With r2SCAN, we obtain for ZnYCsTe$_{3}$ (Cmcm, #63) a bulk modulus B$_{0}$ of 20 GPa.

With LDA, we obtain for Pb3SnS4 (Pm-3m) a bulk modulus B$_{0}$ of 66 GPa.

With r2SCAN+U, we obtain for Mn$_{4}$SiO$_{7}$ (P6$_{3}$, #173) a bulk modulus B$_{0}$ of 129 GPa.

With r2SCAN+rVV10, we obtain for C16H10Br2F4N6O2 (P-1) a bulk modulus B$_{0}$ of 15 GPa.